{"formula": "Cu₂InFeSe₄", "sg": "I4̄2m", "case": "(100) slab, film thickness 5.6 Å", "xc": "r²SCAN", "surface energy [J/m2]": 0.8}
{"formula": "Cs₂GeI₄", "sg": "I4/mmm", "case": "(100) slab, film thickness 8.7 Å", "xc": "HSE06", "surface energy [J/m2]": 0.1}
{"formula": "Ti₃MoRh", "sg": "Cmcm", "case": "(151) slab", "xc": "r²SCAN", "surface energy [J/m2]": 2.4}
{"formula": "Ti₅InAl₄", "sg": "P4/mmm", "case": "(105) slab", "xc": "r²SCAN", "surface energy [J/m2]": 1.7}
{"formula": "B2 MnNi", "sg": "Pm-3m", "case": "(111) surface, ending in half a plane of Ni over Mn", "xc": "r²SCAN", "surface energy [J/m2]": 2.3}
{"formula": "Zr6ZnIn5", "sg": "Cmmm", "case": "(100) surface", "xc": "r²SCAN", "surface energy [J/m2]": 1.4}
{"formula": "LAH", "sg": "P2₁2₁2", "case": "(001) slab", "xc": "r²SCAN", "surface energy [J/m2]": 0.5}
{"formula": "La₅Sn₃", "sg": "I4/mcm", "case": "(211) slab, top layer La, then La and La", "xc": "r²SCAN", "surface energy [J/m2]": 0.8}
{"formula": "Ba₂FeO₄", "sg": "P2₁/c", "case": "(010) slab, top layer BaO, then BaO", "xc": "r2SCAN+U", "surface energy [J/m2]": 0.7}
{"formula": "YPd₅Al₂", "sg": "I4/mmm", "case": "(100) slab, film thickness 6.1 Å", "xc": "BEEF-vdW", "remark": "doubtful: it includes the strain energy of another functional's geometry", "surface energy [J/m2]": 1.5}
{"formula": "Au₃InGaSb", "sg": "P2₁/m", "case": "(100) slab, film thickness 7.7 Å", "xc": "r²SCAN", "surface energy [J/m2]": 0.7}
{"formula": "BaLaAu4", "sg": "I-4m2", "case": "(100) surface, 6.3 Å film", "xc": "HISS", "remark": "doubtful: it includes the strain energy of another functional's geometry", "surface energy [J/m2]": 0.8}
{"formula": "ZnAl2Se4", "sg": "Fd-3m", "case": "(111) surface", "xc": "r²SCAN", "surface energy [J/m2]": 0.4}
{"formula": "WTc₃", "sg": "P4₂/mmc", "case": "(102) slab", "xc": "r²SCAN", "surface energy [J/m2]": 3.0}
{"formula": "HoRuSi", "sg": "Pnma", "case": "(100) slab, top layer Ho, then Ru", "xc": "r²SCAN", "surface energy [J/m2]": 1.9}
{"formula": "Nb₂FeCo₂Sb₃", "sg": "R3m", "case": "(0001) slab, same orientation, cut at a different position", "xc": "r²SCAN", "surface energy [J/m2]": 0.5}
{"formula": "CeIr2", "sg": "Fd-3m", "case": "(210) surface", "xc": "GGA-PBEsol", "surface energy [J/m2]": 2.2}
{"formula": "thallium niobate", "sg": "R3m", "case": "(213̄1) slab", "xc": "r²SCAN", "surface energy [J/m2]": 0.6}
{"formula": "HfAgGe₂", "sg": "P4/nmm", "case": "(100) slab, film thickness 3.8 Å", "xc": "GGA-PBEsol", "surface energy [J/m2]": 1.5}
{"formula": "Hf₃TaO", "sg": "Pm3̄m", "case": "(310) slab", "xc": "r²SCAN", "surface energy [J/m2]": 2.2}
{"formula": "Ca₃In₄O₉", "sg": "C2/m", "case": "(001) slab", "xc": "r2SCAN+rVV10", "surface energy [J/m2]": 1.4}
{"formula": "K₂NaMnO₄", "sg": "Fddd", "case": "(101) slab, top layer K, then Na", "xc": "r2SCAN+U", "surface energy [J/m2]": 0.5}
{"formula": "kyawthuite (BiSbO4)", "sg": "C2/c", "case": "(100) surface", "xc": "r2SCAN+rVV10", "remark": "may be polar", "surface energy [J/m2]": 1.9}
{"formula": "MgHf₃N₄", "sg": "P6₃/mmc", "case": "(101̄0) slab", "xc": "r²SCAN", "surface energy [J/m2]": 2.0}
{"formula": "Zn2Ta2O7", "sg": "Fd-3m", "case": "(111) surface", "xc": "r²SCAN", "remark": "perhaps lowered by a distortion", "surface energy [J/m2]": 0.8}
{"formula": "Pd3Al2", "sg": "I4/mmm", "case": "(001) surface", "xc": "r²SCAN", "surface energy [J/m2]": 1.5}
{"formula": "V₈WGe", "sg": "R3̄m", "case": "(112̄0) slab", "xc": "r²SCAN", "surface energy [J/m2]": 2.5}
{"formula": "La₁₆CuSi₁₁", "sg": "P4̄", "case": "(211) slab", "xc": "r²SCAN", "surface energy [J/m2]": 0.9}
{"formula": "HgZn₂AsI₃", "sg": "Pmm2", "case": "(001) slab", "xc": "r2SCAN+rVV10", "remark": "may be polar", "surface energy [J/m2]": 0.3}
{"formula": "Cr₂AlGe₃", "sg": "C2", "case": "(110) slab", "xc": "r²SCAN", "surface energy [J/m2]": 1.0}
{"formula": "Y₅CdTe₄", "sg": "I4/m", "case": "(001) slab", "xc": "r2SCAN+rVV10", "surface energy [J/m2]": 0.7}
{"formula": "Ca₂PN₃", "sg": "Cmce", "case": "(001) slab, film thickness 5.6 Å", "xc": "PET-OMAD-S (machine-learned potential)", "surface energy [J/m2]": 1.2}